DFT results

- orthorhombic HfTaW2Si2 (#42): PBEsol cell volume V (24 atoms) 370.5 Å³
- monoclinic Nb5VMo2 (#5): HSE06 volume of the unit cell 265.8 Å³, number of atoms in the cell 16
- C12H8N2O4 (P-1): HSE06+D3 conventional cell volume (26 atoms) 247.9 Å³
- ThAu2Si2 (I4/mmm): PBEsol unit cell volume 186.8 Å³, number of atoms in the cell 10
- monoclinic AgNCO (#11): rev-vdW-DF2 (remark: doubtful: it relaxed to a cell whose proportions differ from the given one's by over 8%) cell volume V (8 atoms) 123.3 Å³, volume per atom 15.41 Å³
- Hg2SSe (Pmn21): PBEsol volume of the conventional unit cell (8 atoms) 217.8 Å³
- A15 Mo3Sn (#223): LDA conventional cell volume 128.1 Å³, number of atoms in the cell 8
- trigonal ordered Cd0.25Hg0.25Zn0.5Se (#156): PET-OMat-S (machine-learned potential) conventional cell volume 215.4 Å³, number of atoms in the cell 8
- tetragonal Ca3SnTe4 (#123): r²SCAN volume of the unit cell 260.6 Å³, number of atoms in the cell 8, volume per atom 32.57 Å³
- orthorhombic In4AlSb4As (#44): HSE06 unit cell volume 647.8 Å³, number of formula units Z 2
- tetragonal NiCo2Ga3 (#123): PET-OMat-S (machine-learned potential) unit-cell volume 72.72 Å³, number of atoms in the cell 6
- rhombohedral Ni3Al4 (#166): MACE-MPA-0 (machine-learned potential) cell volume (hexagonal axes) 311.5 Å³, number of atoms in the cell 21
- cubic Pd (#225): LAK unit-cell volume (4 atoms) 65.38 Å³
- rhombohedral BeCd3ZnTe5 (#160): r²SCAN volume of the conventional unit cell (hexagonal axes) 939.8 Å³, number of formula units Z 3
- rhombohedral GeHf3C3Sn (#160): PET-OMAD-S (machine-learned potential) unit cell volume (hexagonal axes) 424.3 Å³, number of formula units Z 3
- monoclinic Zn3Mg3N4 (#10): r²SCAN unit-cell volume 119.8 Å³, number of formula units Z 1, volume per atom 11.98 Å³